Calculations on B4HfTa2Ti (Pmm2) with r2SCAN meta-GGA yield a states at Fermi level with spin-orbit coupling of 0.43 per eV per atom and a cohesive energy with spin-orbit coupling of 7.16 eV/atom.
With r2SCAN meta-GGA, we obtain for AgAu2Pd (Fm-3m) a states at Fermi level with spin-orbit coupling of 0.29 per eV per atom.